formula	symmetry	functional	remark	result
iridium ditelluride (IrTe2)	Pa-3	r2SCAN	-	magnetic moment 0.00 μB per formula unit
Ba2 Mg1 O6 Ta1	Fm-3m	r2SCAN+rVV10	-	total magnetic moment 1.0 μB per formula unit
V3Fe4Al	Pmmm	r2SCAN	-	total spin moment per formula unit 3.8 μB
Au4 K1 Y1	P6/mmm	r2SCAN	-	magnetic moment 0.00 μB/formula unit
Ni5 Pt6 Ru1	Immm	r2SCAN	-	net moment 7.97 μB/formula unit
Cs1 F6 In2 Mo1	Fm-3m	mBJ	another spin order may be lower	total magnetization per formula unit 3.0 μ_B
Li2C2O4	P21/c	r2SCAN	-	total magnetic moment 0.00 μB per formula unit
Cu1 Mg3 Sc4	P4/mmm	PBEsol	-	total spin moment 0.00 μB/formula unit
Fe1 Si2 Ta2	C2/m	r2SCAN	-	net magnetic moment 0.00 μB/formula unit
Al2 Mg1 N4 Si1	Pmn21	r2SCAN+rVV10	-	magnetic moment 0.00 μB per formula unit
Ca2 Cr2 Cu2 S5 Te1	Pm	WC	another spin order may be lower	magnetic moment per formula unit 6.0 μB
P3 Tc2	C2/m	r2SCAN	-	total spin moment per formula unit 0.00 μB
Cr1 Ta4 W3	P4/mmm	r2SCAN	-	magnetic moment per formula unit 0.71 μB
Ba1 Na2 O4 Si1	P-1	r2SCAN	-	total magnetic moment 0.00 μB per formula unit
As4 F25 Fe2 H3 O2	Pm	r2SCAN+U+rVV10	-	magnetic moment 0.00 μB per formula unit
Cd3 Mn1 O4	I4/mmm	r2SCAN+U	-	total magnetic moment per formula unit 0.00 μB
N4 Y1 Zr3	Pm-3m	LDA	-	magnetic moment per formula unit 0.00 μB
Ni2 Si2 V1	I4/mmm	BLYP	another spin order may be lower	magnetic moment 1.06 μB/formula unit
Bi1 In1 Po3	R3m	r2SCAN+rVV10	-	net magnetic moment 0.00 μB/formula unit
Al2 C5 Li2 N10 Zn1	C222	B3LYP	-	net magnetic moment 0.00 μB/formula unit
MgTaO(PO4)F2	Cmce	r2SCAN	-	total spin moment 0.00 μB per formula unit
Fe1 Mn4 Ni3	Fmm2	PBEsol+SOC	-	total spin moment 0.04 μB per formula unit
Ag1 Pt2	P-3m1	r2SCAN+D4	-	total magnetic moment 0.00 μB per formula unit
As1 Bi1 I1 S1 Sb1 Te3	R3m	rev-vdW-DF2	-	total magnetic moment 0.00 μB per formula unit